Compound & Symmetry & Theory & Remark & Result \\
\hline
NH4Sn(SO4)F & P21/c & r2SCAN+rVV10 & - & energy above hull 45 meV/atom; cohesive energy 4.01 eV/atom; density 3.09 g/cm³; formation energy with spin-orbit coupling -1.262 eV/atom \\
Ag3MnSe4 & I-42m & r2SCAN+rVV10 & - & net moment 0.25 μB per atom \\
half-Heusler ThRhSb & - & r2SCAN+rVV10 and r2SCAN & - & electron Frohlich coupling 0.275; electron polaron binding 5.1 meV; electron polaron mass 0.38 m_e; hole Frohlich coupling 0.268; hole polaron binding 5.0 meV; hole polaron mass 0.37 m_e \\
cubic NiAl (110)/chalcopyrite MgGeAs2 (110) stack & - & r2SCAN+rVV10 with HSE06 band edges & this method failed a lab check: a barrier's change between two metals on one substrate & electron barrier 0.58 eV; hole barrier 0.93 eV \\
A15 Nb3Si & - & DFT-LDA & - & density of states within about 0.4 eV of the Fermi level 1.114 states/eV per atom \\
K2LaRuO6 & Fm-3m & MACE-MPA-0 (machine-learned potential) & - & longitudinal speed of sound in a polycrystal 5.700 km/s; transverse speed of sound in a polycrystal 2.736 km/s; elastic Debye temperature 365.4 K \\
CePtGe & Pmmn & r²SCAN & - & net spin moment (with spin-orbit coupling) 0.44 μB per formula unit \\
K2DyHoSe4 & P2/m & r2SCAN+rVV10 & - & volume 28.2 Å³ per atom \\